Compound, Space group, Case, Method, Remark, Result
DyBa2SbO6, Fm-3m, O vacancy (VO), r²SCAN with HSE06 band edges, further charges may be stable; 4f levels left out, (2+/+) charge transition level above the VBM 2.54 eV; (2+/+) charge transition level below the CBM 3.10 eV; (+/0) charge transition level above the VBM 2.66 eV; (+/0) charge transition level below the CBM 2.98 eV
PdFr2Cl5, P4/mmm, -, r²SCAN+rVV10, -, magnetic moment per atom 0.00 μB per atom
Zn3NiLa3, Imm2, -, DFT (r2SCAN), -, plasma frequency ωp 2.61 eV; root-mean-square Fermi velocity 2.70 ×10⁵ m/s; ρ0 × λ 21.6 ×10⁻¹⁶ Ω m²; minimum plasma frequency 2.00 eV; maximum plasma frequency 2.88 eV; ρλ product along the best axis 17.4 ×10⁻¹⁶ Ω m²
zinc-blende GaAs, -, "interstitial Si (Si_i) diffusion, doubly positive", hybrid DFT (HSE06), -, 3D migration energy barrier Em 1.08 eV
GdNiSO7H3, Pnma, -, r²SCAN+U, -, principal EFG component Vzz at the Gd site -29.4 ×10²¹ V/m²; Gd quadrupolar asymmetry parameter ηQ 0.09; magnitude of the Gd quadrupole coupling constant 904 MHz; highest zero-field quadrupole resonance frequency of the Gd nuclei 453 MHz; principal EFG component Vzz at the Ni site 6.10 ×10²¹ V/m²; Ni quadrupolar asymmetry parameter ηQ 0.44
TlZnAsO4, P21, -, DFT (r2SCAN), signs depend on the cell's orientation, piezoelectric stress coefficient e34 -0.10 C m⁻²; piezoelectric stress coefficient e36 -0.01 C m⁻²
Ni2HfSi2, I4/mmm, -, DFT (r2SCAN), -, interband ε2 averaged over 800–2500 nm 19
orthorhombic CuSrO2, -, -, PBEsol+U, -, centre of the most intense infrared absorption band 491 cm^-1; absolute infrared intensity of the most intense band 618 km/mol; total integrated IR intensity 2074 km/mol; highest infrared-active longitudinal optical mode frequency 615 cm^-1
VAgTeO6, Cc, -, r²SCAN+U, -, bulk modulus B 115 GPa
V3OF5, C2/m, -, r²SCAN+U, -, electron effective mass along the c axis 0.91 m_0
TiMnBa2O5, Ima2, -, r²SCAN+U, -, bulk modulus B 87 GPa
Ba2CuHgO4, P4/mmm, -, r²SCAN+U, -, mean atoms-in-molecules (AIM) basin volume for Ba 24.1 Å^3; mean atoms-in-molecules (AIM) basin volume for Cu 10.1 Å^3; mean atoms-in-molecules (AIM) basin volume for Hg 32.1 Å^3; mean atoms-in-molecules (AIM) basin volume for O 13.9 Å^3